PtSn2(111) [Fm-3m]/Cu(111) [Fm-3m] interface by r2SCAN+rVV10 => work of separation W_sep 1.86 J m-2, minimum interfacial distance 2.46 Å, V_CPD -0.613 eV
LiMg2InSe4 (space group Pmn2_1), V_Se, site 4b at 0.25 0.33 0.12 by HSE06 (remark: further charges may be stable) => (2+/0) transition level above the valence band 1.48 eV, (2+/0) transition level below the conduction band 1.63 eV
Ti4ZrSe10 (space group P-3m1) by r2SCAN+D3(BJ) => lattice constant a 3.592 Å, cell length c 30.19 Å, calculated density 5.277 g/cm3, mean nearest-neighbor separation 2.578 Å
PtSeS (space group P3m1), at 600 K by r2SCAN+rVV10 => cubic anharmonicity of the forces at classical thermal amplitudes as a percentage of the harmonic term 19, four-phonon scattering as a percentage of all scattering of heat-carrying phonons 7, percentage contribution of tunneling to thermal conductivity 0.00
La2Si2O7(011) [P2_1/c] on top of GaP(110) [F-43m] by r2SCAN+rVV10 with HSE06 band edges => hole barrier from the film into the substrate -2.43 eV, electron barrier from the substrate into the film 2.31 eV
delta-YH2 (space group Fm-3m) by r2SCAN => ΔEf -0.80 eV/atom [experiment: formation enthalpy = -225 kJ/mol, or -0.777 eV/atom]
Zr3Te2I6 (space group P-3m1), (0001) surface by r2SCAN+rVV10 => E_vac − EF 4.38 eV
Rh(110) [Fm-3m]/GdGaO3(100) [Pnma] interface by r2SCAN+rVV10 => minimum interfacial distance 1.98 Å, interface dipole Δ -0.0640 eV